Calculations on fcc Cu(110) deposited on orthorhombic Ta3I7(001) with r²SCAN+rVV10 with HSE06 band edges (remark: this method failed a lab check: a barrier's change between two metals on one substrate) yield an n-type Schottky barrier height of 0.52 eV and a p-type Schottky barrier height of 0.72 eV.
With r²SCAN+rVV10 with HSE06 band edges, we obtain for Fm-3m Ca(100) on P4/nmm SrHBr(001) (remark: this method failed a lab check: a barrier's change between two metals on one substrate) an n-type Schottky barrier height of 0.33 eV and a p-type Schottky barrier height of 4.45 eV.
Calculations on P63/mmc Hf(0001) on Pnma SrV2O6(001) with r²SCAN+rVV10 with HSE06 band edges (remark: this method failed a lab check: a barrier's change between two metals on one substrate) yield an n-type Schottky barrier height of 0.53 eV and a p-type Schottky barrier height of 3.67 eV.
With r²SCAN+rVV10 with HSE06 band edges, we obtain for rhombohedral PdCoO2(01-15) deposited on orthorhombic GeS(100) (remark: this method failed a lab check: a barrier's change between two metals on one substrate) an n-type Schottky barrier height of 0.52 eV and a p-type Schottky barrier height of 1.17 eV.